PET-OMAD-S (machine-learned potential) predicts that NbTiMo₂ (Fm-3m, cubic) has a cell volume V of 252.8 Å³, a number of atoms in the cell of 16 and a volume per atom of 15.80 Å³.